Calculated properties

Calculations on WNpUB6 (P6mm) with DFT-r2SCAN yield a calculated band gap of 0.00 eV.